- TiNiP₈ [P-31c, #163], wavelength: 633, thickness: 10: DFT-PBEsol mean absorption of a small sphere in water from 400 to 700 nm 11.8 μm² per μm³, mean absorption of a small sphere in water from 700 to 1350 nm 5.1 μm² per μm³, mean ε2 of the transitions between bands from 800 to 2500 nm 49.9
- ordered AlAs₀.₅P₀.₅ [R-3m, #166]: DFT-PBEsol lowest optical phonon at the zone centre (negative if imaginary) 138.2 cm⁻¹
- cubic BaZrO3 [Pm-3m], -2.4% uniaxial strain along [110], other dimensions held: DFT-PBEsol mean electron mass 0.46 m_e
- ordered In₀.₄Ga₀.₄Al₀.₂N [R3m, #160], point defect Al_In⁰ (site 2 of 2), 40-atom cell, μ_i = μ_i(pure element): DFT (LDA) defect formation energy -2.76 eV
- NbW₂SiGe₅ [Cm, #8], (010) surface, film thickness 7.0 Å: DFT-PBEsol mean distance to the nearest neighbour 2.591 Å, distance between the film's outermost nuclei 5.065 Å, shortest distance between two atoms 2.485 Å
- B2 TiRu, at p = 3 GPa: DFT-PBE (remark: without LO-TO splitting) top optical phonon 226 cm-1
- AgBiCr₄O₁₄ [I4, #79]: DFT-PBE net moment 0.00 μB/atom
- Bi4Si3O12 [I-43d]: DFT-r2SCAN density 6.74 g/cm³, energy above competing phases -24 meV/atom, cohesive energy 5.19 eV/atom; vs expt.: density = 6.76 g/cm³ (eulytite, X-ray density)